Crystal; Space group; Method; Result
TaCo₄Ga₃; R3̄m, #166; r2SCAN; "cell volume (hexagonal axes) 295.7 Å³; number of formula units Z 3; volume per atom 12.32 Å³"
ZrTi₂Se₆; R3̄, #148; optB88-vdW; "cell volume (hexagonal axes) 643.3 Å³; number of atoms in the cell 27"
MgZnO₂; P4̄m2, #115; PBE; "cell volume 49.08 Å³; number of formula units Z 1"
WZ indium monophosphide; -; PET-OMAD-S (machine-learned potential); "cell volume 101.7 Å³; number of atoms in the cell 4"
Mg₄Zn₃; P6₃/m, #176; r2SCAN; cell volume (14 atoms) 253.7 Å³
CsKCr₂Te₄; R3̄m, #166; r2SCAN; "cell volume (hexagonal axes) 750.2 Å³; number of atoms in the cell 24"
HfTiVN₃; C2/m, #12; PET-OMat-S (machine-learned potential); "cell volume 244.7 Å³; number of atoms in the cell 24"
Sn2SiO6; Pnma; r2SCAN+rVV10; "cell volume 418.7 Å³; number of formula units Z 4"
IrNi₅; P6̄2m, #189; r2SCAN; cell volume (6 atoms) 67.62 Å³
BaPt₂Be₂; I4/mmm, #139; r2SCAN; cell volume (Z = 2) 194.7 Å³
TbCoGa; Pnma; r2SCAN; "cell volume (Z = 4) 211.9 Å³; volume per atom 17.66 Å³"
Ti₆SnPb; Amm2, #38; BEEF-vdW; "cell volume 293.8 Å³; number of formula units Z 2; volume per atom 18.36 Å³"
Cd₃ZnTe₄; Cm, #8; LDA; cell volume (16 atoms) 510.8 Å³
Ca₂As; Pnma, #62; PBE; "cell volume 326.5 Å³; number of formula units Z 4"
BaS3; Aea2; HSE06; "cell volume 460.9 Å³; number of atoms in the cell 16"
divanadium pentoxide; Cc, #9; r2SCAN; "cell volume 296.0 Å³; number of formula units Z 4; volume per atom 10.57 Å³"